Calculated properties

europium diselenide [I4/mcm] by PBEsol -> volume of the conventional unit cell 293.2 Å³, number of atoms in the cell 12, volume per atom 24.43 Å³
CdZn3Te4 [Pm] by r2SCAN+D3(BJ) -> volume of the conventional unit cell 236.9 Å³, number of formula units Z 1
CsTlSnSe3 [C2/m] by r2SCAN+rVV10 -> volume of the conventional unit cell 841.7 Å³, number of formula units Z 4
ZrNbTa2Ge2 [P4mm] by r2SCAN -> volume of the conventional unit cell 107.5 Å³, number of formula units Z 1
K2TlCuBr5 [Cmc21] by r2SCAN+U+rVV10 -> volume of the conventional unit cell 1082 Å³, number of atoms in the cell 36
AgInSn [F-43m] by PBEsol -> volume of the conventional unit cell 304.2 Å³, number of formula units Z 4, volume per atom 25.35 Å³
In8AlGaAs10 [Cm] by PBEsol -> volume of the conventional unit cell 1083 Å³, number of formula units Z 2, volume per atom 27.08 Å³
Nb6SeS [Pm-3] by r2SCAN -> volume of the conventional unit cell 132.6 Å³, number of formula units Z 1
Ca12Pd6Sn [Im-3] by r2SCAN -> volume of the conventional unit cell (Z = 2) 1074 Å³, volume per atom 28.27 Å³
Sc2Ta2N [C2/m] by r2SCAN -> volume of the conventional unit cell 2669 Å³, number of formula units Z 32
BeCd3Se2Te2 [P3m1] by SevenNet-0 (machine-learned potential) -> volume of the conventional unit cell (8 atoms) 235.5 Å³
rock-salt gallium telluride [Fm-3m] by OFR2 -> volume of the conventional unit cell (Z = 4) 194.2 Å³
zinc-blende mercury telluride by HSE06+D3 -> volume of the conventional unit cell (Z = 4) 267.8 Å³
LiMgSc8Cd2Zn4 [P2/m] by PBEsol -> volume of the conventional unit cell 312.9 Å³, number of formula units Z 1
CsHf2N3 [P-3m1] by r2SCAN+rVV10 -> volume of the conventional unit cell (Z = 1) 90.60 Å³
Pu2AsO2 [P-3m1] by r2SCAN -> volume of the conventional unit cell 90.65 Å³, number of formula units Z 1